Calculated properties

V5Ni (space group Cmmm, No. 65) / r2SCAN+rVV10 / cell volume: 151.0 Å³ / number of formula units Z: 2
MnNi2Al3 (space group P4/mmm, No. 123) / DFT-r2SCAN / unit cell volume (Z = 1): 74.64 Å³